First-principles data

formula, functional, remark, excess volume relative to the pure elements [%], formation enthalpy ΔHf [eV/atom], energy relative to competing phases [eV/atom]
Au3In with 5 of 18 Au atoms replaced by Pt, DFT (r2SCAN), it fails the test of stability, -7.66, -0.217, 0.057